Calculations on Li3FeO3 in Pnma, orthorhombic with DFT (HSE06) yield a band gap of the HSE06 run from which G0W0 starts of 4.34 eV.